Computed values

Crystal, Space group, Theory, Remark, Result
a-(Ta₂O₅)₀.₂₇₄(HfO₂)₀.₄₀₈(ZrO₂)₀.₃₁₈, -, DFT (r2SCAN), a learned potential made the glass, dielectric constant κ (static) 19.321
CoRh₂, R-3m, DFT (r2SCAN), the magnetic order is undecided, magnetization M 0.0 μB per atom